Simulation summary

Compound & Space group & System & Functional & Remark & Mean electron mass [m_e] \\
\hline
Hf2CN4 & P-3m1 & - & DFT-LDA & - & 1.16 \\
C$_6$H$_{10}$Br$_2$Cl$_2$CuN$_8$ & #14 & - & r2SCAN+rVV10 & - & 5.80 \\
Na$_2$CaNpTe$_4$ & #10 & - & r2SCAN+rVV10 & - & 2.90 \\
Pd$_2$Se$_3$ & #63 & - & r2SCAN+rVV10 & - & 0.56 \\
KGa2F7 & Cmmm & - & GGA-PBEsol & - & 0.45 \\
K$_2$Sc$_2$ZrSe$_6$ & #12 & - & r2SCAN+rVV10 & - & 0.75 \\
ordered Cs$_{0.5}$Rb$_{0.5}$LiZnO$_2$ & #21 & - & rMS-RPBEl & - & 0.34 \\
dolomite-type MgCdC2O6 & R-3 & -4.5% uniaxial strain along [11-20] & GGA-PBEsol & - & 0.90 \\
AuInS$_2$ & #84 & (001)-plane biaxial strain: +1% & HSE & - & 1.13 \\
MgCd$_5$Se$_4$Te$_2$ & #157 & - & GGA-PBEsol & - & 0.08 \\
KGaF$_3$ & #2 & - & GGA-PBEsol & - & 0.93 \\
Au$_2$CdSiS$_4$ & #121 & - & GGA-PBEsol & - & 0.08 \\
Na2HoMoO4(PO4) & Ibca & - & r²SCAN & - & 4.60 \\
RbZnPuTe3 & Cmcm & - & r2SCAN+rVV10 & - & 4.30 \\
Cs2CuVCl6 & P-3m1 & - & r2SCAN+U+rVV10 & - & 2.50 \\
SnB$_2$O$_3$F$_2$ & #157 & - & HSE & - & 1.07 \\
K$_3$Na$_3$CdBr$_8$ & #166 & - & r2SCAN+rVV10 & - & 0.48 \\
β-FeSe & P4/nmm & - & r2SCAN+rVV10 & - & 2.40 \\
Sr2IrNbO6 & #11 & - & r²SCAN & - & 1.10 \\
SrSn$_3$Te$_3$Se & #38 & - & HISS & - & 0.12 \\
NaAlTe2 & P-3m1 & - & DFT-LDA & - & 0.30 \\
Ba$_3$MoS$_6$ & #12 & - & TASK & doubtful & 0.36 \\
KTlSO$_4$ & #11 & - & r²SCAN & - & 1.00 \\
GeBi$_2$Sb$_2$S$_7$ & #156 & - & rev-vdW-DF2 & - & 0.21 \\